Computed values

Ba$_2$GeSn$_4$Zn$_3$ (P-4m2)
functional: r²SCAN
Ba-site V$_{zz}$: -1.33 ×10²¹ V/m²
EFG asymmetry parameter η at the Ba site: 0.72
unsigned quadrupole coupling constant (QCC) of Ba: 7.62 MHz
frequency of the uppermost Ba NQR line: 4.12 MHz
Ge-site V$_{zz}$: -9.54 ×10²¹ V/m²
EFG asymmetry parameter η at the Ge site: 0.00

BaCaSn3 (P42/mmc)
functional: r²SCAN
Ba-site V$_{zz}$: 5.22 ×10²¹ V/m²
EFG asymmetry parameter η at the Ba site: 0.00
unsigned quadrupole coupling constant (QCC) of Ba: 29.8 MHz
frequency of the uppermost Ba NQR line: 14.9 MHz
Ca-site V$_{zz}$: 2.05 ×10²¹ V/m²
EFG asymmetry parameter η at the Ca site: 0.08

Br$_8$RaSr$_3$ (I4/mmm)
functional: r²SCAN+rVV10
Ra-site V$_{zz}$: 0.013 ×10²¹ V/m²
EFG asymmetry parameter η at the Ra site: 0.00
Br-site V$_{zz}$: -3.11 ×10²¹ V/m²
EFG asymmetry parameter η at the Br site: 0.17
unsigned quadrupole coupling constant (QCC) of Br: 23.2 MHz
frequency of the uppermost Br NQR line: 11.7 MHz

Ba$_{10}$Bi$_9$O$_{30}$Y (P-1)
functional: r²SCAN
Y-site V$_{zz}$: 1.06 ×10²¹ V/m²
EFG asymmetry parameter η at the Y site: 0.71

CdRbSbS3 (P2_1/m, No. 11)
functional: r²SCAN+rVV10
Sb-site V$_{zz}$: -23.9 ×10²¹ V/m²
EFG asymmetry parameter η at the Sb site: 0.05
unsigned quadrupole coupling constant (QCC) of Sb: 314 MHz
frequency of the uppermost Sb NQR line: 94.1 MHz

La3AsO3 (R-3)
functional: r²SCAN
La-site V$_{zz}$: 14.9 ×10²¹ V/m²
EFG asymmetry parameter η at the La site: 0.73
unsigned quadrupole coupling constant (QCC) of La: 74.4 MHz
frequency of the uppermost La NQR line: 15.1 MHz
As-site V$_{zz}$: -0.84 ×10²¹ V/m²
EFG asymmetry parameter η at the As site: 0.00

Fe$_2$IrPd (P4/mmm)
functional: r²SCAN
Fe-site V$_{zz}$: 0.36 ×10²¹ V/m²
EFG asymmetry parameter η at the Fe site: 0.00
Pd-site V$_{zz}$: 3.33 ×10²¹ V/m²
EFG asymmetry parameter η at the Pd site: 0.00
unsigned quadrupole coupling constant (QCC) of Pd: 53.1 MHz
frequency of the uppermost Pd NQR line: 15.9 MHz

AsLaNiRhSn (P4/nmm)
functional: r²SCAN
As-site V$_{zz}$: -8.98 ×10²¹ V/m²
EFG asymmetry parameter η at the As site: 0.00
unsigned quadrupole coupling constant (QCC) of As: 67.5 MHz
frequency of the uppermost As NQR line: 33.8 MHz

Al$_2$AuCu$_2$ (C2/m)
functional: r²SCAN
Cu-site V$_{zz}$: -2.85 ×10²¹ V/m²
EFG asymmetry parameter η at the Cu site: 0.28
unsigned quadrupole coupling constant (QCC) of Cu: 15.2 MHz
frequency of the uppermost Cu NQR line: 7.68 MHz
Al-site V$_{zz}$: -0.73 ×10²¹ V/m²
EFG asymmetry parameter η at the Al site: 0.11

VFePt3 (C2/c)
functional: r²SCAN
V-site V$_{zz}$: -1.58 ×10²¹ V/m²
EFG asymmetry parameter η at the V site: 0.22
unsigned quadrupole coupling constant (QCC) of V: 1.99 MHz
frequency of the uppermost V NQR line: 0.424 MHz
Fe-site V$_{zz}$: 0.80 ×10²¹ V/m²

AgCa$_2$Zn (P4/mmm)
functional: r²SCAN
Ca-site V$_{zz}$: 0.08 ×10²¹ V/m²
EFG asymmetry parameter η at the Ca site: 0.63
unsigned quadrupole coupling constant (QCC) of Ca: 0.078 MHz
frequency of the uppermost Ca NQR line: 0.016 MHz
Ag-site V$_{zz}$: 2.00 ×10²¹ V/m²
EFG asymmetry parameter η at the Ag site: 0.00

Ag$_9$La$_{11}$Ni$_4$ (Cmmm)
functional: r²SCAN
Ni-site V$_{zz}$: 4.46 ×10²¹ V/m²
EFG asymmetry parameter η at the Ni site: 0.34
unsigned quadrupole coupling constant (QCC) of Ni: 17.5 MHz
frequency of the uppermost Ni NQR line: 8.90 MHz